Calculated properties

[r2SCAN+U] PuAgKBr₅ [C2/c, monoclinic]: valence band edge splitting ΔEv between spin channels = 0.39 eV, energy separation between the spin-up and spin-down conduction band minima = 1.70 eV